Calculated properties

Crystal & Space group & Theory & Remark & Result \\
\hline
cubic ZrOSe & P2_13, No. 198 & GGA-PBEsol & - & conventional cell volume 194.6 Å³; number of formula units Z 4 \\
monoclinic PdFeOSe & Pm, No. 6 & PET-OMat-S (machine-learned potential) & doubtful & conventional cell volume 129.0 Å³; number of atoms in the cell 8; volume per atom 16.12 Å³ \\
monoclinic Ca3Sr2Si4 & P2_1/c, No. 14 & r²SCAN & - & conventional cell volume (18 atoms) 492.5 Å³ \\
SrPtAs2O8 & C2/m & GGA-PBEsol & - & conventional cell volume 326.7 Å³; number of formula units Z 2; volume per atom 13.61 Å³ \\